First-principles data

CsCl-type LaIn / r2SCAN / unit cell volume: 61.94 Å³ / number of atoms in the cell: 2
Fe₃GaGe₂ in Cmmm / HISS (remark: doubtful) / unit cell volume (12 atoms): 187.9 Å³
Nb10GaGe in C2/m / PET-MAD-S 1.6 (machine-learned potential) / unit cell volume (24 atoms): 421.5 Å³ / volume per atom: 17.56 Å³
Sc₅TiAs₆ in C2/m / MACE-MPA-0 (machine-learned potential) / unit cell volume: 479.5 Å³ / number of formula units Z: 2 / volume per atom: 19.98 Å³
Cs₂HgSn₃S₈ in P2₁2₁2₁ / r2SCAN / unit cell volume: 1799 Å³ / number of formula units Z: 4
Cs2CaS2 in Ibam / r2SCAN / unit cell volume (20 atoms): 762.0 Å³ / volume per atom: 38.10 Å³
LuCuTe2 in P3m1 / r²SCAN+rVV10 / unit cell volume (4 atoms): 108.1 Å³
Fe₈N in I4/mmm / r2SCAN / unit cell volume (Z = 2): 202.0 Å³ / volume per atom: 11.22 Å³
SrSnH6 in Fm-3m / r2SCAN / unit cell volume: 600.4 Å³ / number of formula units Z: 4
Mg3Ti2B10 in P6/mmm / PBE / unit cell volume: 138.5 Å³ / number of atoms in the cell: 15
β-CdP₂ in P4₃2₁2 / r2SCAN / unit cell volume: 561.1 Å³ / number of atoms in the cell: 24 / volume per atom: 23.38 Å³
cristobalite-like GeSe2 in I-42d / PBEsol / unit cell volume (12 atoms): 321.9 Å³ / volume per atom: 26.82 Å³
CsMg₄SbBi₂ in P4/mmm / mBEEF / unit cell volume (8 atoms): 267.6 Å³
Ca₂ZnAl in Cmcm / PET-OMAD-S (machine-learned potential) / unit cell volume: 386.2 Å³ / number of atoms in the cell: 16
Sc2TiIr5B2 in P4/mbm / r2SCAN / unit cell volume: 272.2 Å³ / number of formula units Z: 2
LiMnF₃ in R3 / r2SCAN / unit cell volume (hexagonal axes, Z = 24): 1328 Å³ / volume per atom: 11.07 Å³
α-Na₂MgPb / MACE-MPA-0 (machine-learned potential) / unit cell volume: 232.4 Å³ / number of atoms in the cell: 8
InGa₂AlP₄ in Aem2 / GFN1-xTB (tight binding) / unit cell volume: 730.7 Å³ / number of formula units Z: 4
HfW₂VO₈ in P4̄m2 / PET-OMat-S (machine-learned potential) (remark: doubtful: it relaxed to a cell whose proportions differ from the given one's by over 8%) / unit cell volume: 160.1 Å³ / number of atoms in the cell: 12
Rb₂Sb₃Te₆ in C2/m / r²SCAN+rVV10 / unit cell volume (22 atoms): 850.5 Å³
Ru₂Ni in Pnma / r2SCAN / unit cell volume: 151.8 Å³ / number of atoms in the cell: 12
Fe₂Pd₂Ni₃ in C2/m / EAM (force field) / unit cell volume (14 atoms): 173.6 Å³ / volume per atom: 12.40 Å³
scheelite-type BaWO4 in I41/a / optPBE-vdW / unit cell volume (Z = 4): 415.0 Å³ / volume per atom: 17.29 Å³
CoBeAl in I4mm / r2SCAN / unit cell volume: 62.52 Å³ / number of atoms in the cell: 6 / volume per atom: 10.42 Å³